Formula	Symmetry	System	Theory	Result
MnAgNaI4	I-4, No. 82	-	HSE	sizes of the largest moments within atomic spheres (Mn) 4.53 μB
hexagonal lanthanum bromide	P6_3/m, No. 176	holes	HSE06+SOC	Seebeck coefficient at 600 K (doping 1e+18 per cm³) 700 μV/K; Seebeck coefficient at 600 K (doping 1e+19 per cm³) 502 μV/K; Seebeck coefficient at 600 K (doping 1e+20 per cm³) 307 μV/K; Seebeck coefficient at 600 K (doping 1e+21 per cm³) 129 μV/K
PdLi15Te8	F-43m, No. 216	double counting: fixed, bands: r2scan, kelvin: 600	r²SCAN+DMFT at 600 K with a fixed double counting, paramagnetic	paramagnet's gap by DMFT 0.0 eV; paramagnet's largest lasting local moment along one axis by DMFT 0.50 μB; largest instantaneous local moment along one axis by DMFT 0.80 μB
TiGeO4	Cmmm, No. 65	temperature: 300, grain: 20	HSE	lattice thermal conductivity along c at 300 K by the Boltzmann equation in HSE06 27.16 W/(m K)
TiSi2/Cd2SeTe(110)	-	-	r²SCAN	interface energy 1.02 J/m²
C2H4K2N2O5	P2_1/c, No. 14	nitrogen vacancy defect (Vac_N), site 4e at 0.26 0.51 0.52	r²SCAN+rVV10 with HSE06 band edges	unpaired electrons (charge +1) 0.00; unpaired electrons (charge 0) 1; unpaired electrons (charge -1) 0.00
AlPdNb2	P4/mmm, No. 123	-	r²SCAN	interband ε2 (0.5 eV) 114; interband ε2 (0.75 eV) 66; interband ε2 (1 eV) 40; interband ε2 (1.25 eV) 30; interband ε2 (1.5 eV) 23; interband ε2 (2 eV) 17
GaZn2Mg6	Immm, No. 71	-	r²SCAN	interband ε2 (0.5 eV) 135; interband ε2 (0.75 eV) 111; interband ε2 (1 eV) 68; interband ε2 (1.25 eV) 53; interband ε2 (1.5 eV) 40; interband ε2 (2 eV) 19
AgYSrSe3	C2/m, No. 12	-	r²SCAN+rVV10	energy above hull 11 meV/atom; cohesive energy 4.68 eV/atom; density 5.59 g/cm³
Fe4CaSr3O12	Amm2, No. 38	-	r²SCAN	computed band gap 0.0 eV
HfGa2MgO6	R3, No. 146	-	MACE-MPA-0 (machine-learned potential)	bulk modulus 159 GPa
La6SbP4	Cmcm, No. 63	-	r²SCAN+rVV10	electrons outside the atoms per formula unit 0.05
M-type lutetium tantalate	-	substitutional tungsten on the tantalum site (W_Ta)	HSE	transition level above valence band (+1/0) 3.68 eV; transition level below conduction band (+1/0) 2.03 eV; transition level above valence band (0/-1) 4.52 eV; transition level below conduction band (0/-1) 1.20 eV
magnesium indium sulfide	I422, No. 97	at 4 GPa	HSE	computed band gap 1.5 eV
SnMnTeO6	P321, No. 150	-	r²SCAN+U	sizes of spin moments (with spin-orbit coupling, Mn) 4.23 μB; net spin moment (with spin-orbit coupling) 1.67 μB per formula unit
V2ZrAlO6	R3, No. 146	-	HSE	computed least direct gap 1.82 eV